[r²SCAN] GaZn2CuSr [Imm2, orthorhombic]: mean atomic volume = 19.4 Å^3/atom
[GGA-PBEsol] ordered GaAs0.5Sb0.5 [Cm, monoclinic], -1.5% uniaxial strain parallel to [100]: mean atomic volume = 25.3 Å^3/atom
[r2SCAN+rVV10] YCeH2Br4 [P-6m2, hexagonal]: mean atomic volume = 23.3 Å^3/atom
[GGA-PBEsol] CdNi6Mn [P4/mmm, tetragonal]: mean atomic volume = 11.6 Å^3/atom